Simulation summary

Q: What does hybrid DFT (HSE06) give for InMg₂N₄P (Pmn2₁, no. 31)?
A: The computed least direct gap is 3.29 eV, the computed band gap with spin-orbit coupling is 3.28 eV, the density is 4.39 g/cm³ and the energy above competing phases is 26 meV/atom.

Q: What does hybrid DFT (HSE06) give for Sn2Sb2Te5 (P-3m1)?
A: The computed least direct gap is 0.44 eV.

Task: estimate the hybrid DFT (HSE06) result for Fe₇O₂₄P₆ (P1̄, no. 2).
Answer: computed least direct gap 1.48 eV

Task: estimate the DFT (r2SCAN) result for the radium scandium oxide Ra₂Sc₂O₅ (Pbam, no. 55).
Answer: computed least direct gap 3.17 eV and computed band gap with spin-orbit coupling 2.98 eV

In the lab, BeTe (F-43m) shows a smallest direct gap of 4.1 eV (zinc blende, 300 K, optical reflection), a band gap of 2.8 eV (zinc blende, 300 K, indirect, optical reflection) and a density of 5.09 g/cm³ (zincblende, calculated (X-ray) density).
Q: What does hybrid DFT (HSE06) give for the beryllium telluride BeTe (F4̄3m, no. 216)?
A: The computed least direct gap is 4.47 eV, the computed band gap with spin-orbit coupling is 2.35 eV, the density is 5.07 g/cm³ and the energy above competing phases is -500 meV/atom.

Task: estimate the DFT (r2SCAN) result for the cesium rubidium lead fluoride CsRb₂Pb₂F₇ (C2/m, no. 12).
Answer: computed least direct gap 4.06 eV and computed band gap with spin-orbit coupling 3.17 eV

Task: estimate the hybrid DFT (HSE06) result for RbCaZnBr5 (C2/c).
Answer: computed least direct gap 5.10 eV, computed band gap with spin-orbit coupling 4.96 eV and computed least direct gap with spin-orbit coupling 4.96 eV

Q: What does hybrid DFT (HSE06) give for BrCl₂Fe (Imma, no. 74)?
A: The computed least direct gap is 1.76 eV.

Q: What does hybrid DFT (HSE06) give for the magnesium cobalt sulfide MgCo₂S₄ (Fd3̄m, no. 227)?
A: The computed least direct gap is 2.63 eV and the computed band gap with spin-orbit coupling is 1.92 eV.

Q: What does hybrid DFT (HSE06) give for As₂La₂MnO₂Zn (P4̄m2, no. 115)?
A: The computed least direct gap is 1.96 eV.

Q: What does hybrid DFT (HSE06) give for As₂O₈W (C2/m, no. 12)?
A: The computed least direct gap is 4.13 eV, the computed band gap with spin-orbit coupling is 4.12 eV and the computed least direct gap with spin-orbit coupling is 4.12 eV.

Task: estimate the hybrid DFT (HSE06) result for BiAsO4 (I41/a).
Answer: computed least direct gap 4.55 eV and computed band gap with spin-orbit coupling 3.84 eV

Q: What does r2SCAN+U+rVV10 give for FHNiO (R3m, no. 160)?
A: The computed least direct gap is 4.01 eV.

Task: estimate the hybrid DFT (HSE06) result for Ga₂Se₂Te₂Zn (P1, no. 1).
Answer: computed least direct gap 2.10 eV, computed band gap with spin-orbit coupling 1.93 eV and computed least direct gap with spin-orbit coupling 1.93 eV

Q: What does hybrid DFT (HSE06) give for BaO₁₀Si₃Y₂ (P2₁/m, no. 11)?
A: The computed least direct gap is 6.68 eV and the computed band gap with spin-orbit coupling is 6.67 eV.

Q: What does DFT (r2SCAN) give for the thallium titanium oxide Tl₄TiO₄ (P2₁/m, no. 11)?
A: The computed least direct gap is 1.77 eV.